Calculated properties

compound; symmetry; system; method; remark; result
C15 Cr₂Nb; -; (100) surface, terminated by half a plane of Cr over Nb; DFT (r2SCAN); -; displacement of surface chromium atoms away from the middle of the slab -0.20 Å
RuBaAs; P4/nmm, no. 129; -; r2SCAN+rVV10; -; "Ru quadrupolar coupling constant CQ (absolute value) 36.8 MHz; highest-frequency Ru NQR line 11.0 MHz; arsenic electric field gradient (Vzz) -2.24 ×10²¹ V/m²; EFG asymmetry parameter η at the As site 0.00; As quadrupolar coupling constant CQ (absolute value) 16.8 MHz; highest-frequency As NQR line 8.42 MHz"
K₂ZrB₂O₆; R3̄m, no. 166; nitrogen dopant on an oxygen site; r2SCAN with HSE06 band edges; -; FWHM at 300 K of the luminescence from electron capture by a centre of charge 0 0.80 eV
In₅RhTi; P4/mmm, no. 123; -; DFT (r2SCAN); -; "unscreened plasma frequency 3.26 eV; Fermi velocity vF (rms) 4.21 ×10⁵ m/s; bulk resistivity × electron mean free path 21.6 ×10⁻¹⁶ Ω m²; minimum plasma frequency 3.00 eV; maximum plasma frequency 3.38 eV; product of resistivity and electron mean free path along the most favourable axis 19.0 ×10⁻¹⁶ Ω m²"
Mn₂CuF₉; P3̄m1, no. 164; -; r2SCAN+U; -; calculated bandgap energy 0.0 eV
a-SiGeOx (Si:Ge = 92:8); -; -; r2SCAN+rVV10; "a learned potential made the glass; the cells have voids"; volumetric mass density 2.35 g/cc
SrBaPBr; R3m, no. 160; -; r2SCAN+rVV10 shifted to the HSE06 gap; -; "calculated absorption edge offset above Eg 0.04 eV; energy at which direct absorption first reaches 10 per micrometre 2.62 eV; optical absorption coefficient for vertical transitions at a wavelength of 589 nm 0.67 per μm; theoretical maximum power conversion efficiency of a 0.5 μm thick solar cell from direct absorption 19.6 %"
NbWO5; C2/c; -; r2SCAN+U; -; crystal density 6.91 g/cc
TiRb₂Se₃; Cmcm, no. 63; -; r2SCAN+rVV10 shifted to the HSE06 gap; -; "calculated absorption edge offset above Eg 0.00 eV; energy at which direct absorption first reaches 10 per micrometre 1.75 eV; theoretical maximum power conversion efficiency of a 0.5 μm thick solar cell from direct absorption 29.4 %"
Sn₂AuBaAs; Cmcm, no. 63; -; hybrid DFT (HSE06); -; calculated SOC-corrected band gap 0.00 eV
MnCa₂F₆; P4₂/mnm, no. 136; -; r2SCAN+U; -; "elastic constant C11 87.9 GPa; elastic constant C12 74.2 GPa; elastic constant C13 61.7 GPa; elastic constant C33 150 GPa; elastic constant C44 25.1 GPa; elastic constant C66 68.9 GPa"
Sc4Zn3CdSn4; Imm2; -; PET-OMAD-S (machine-learned potential); -; lowest q = 0 optical phonon frequency ν_opt (minus sign if imaginary) -51.91 cm-1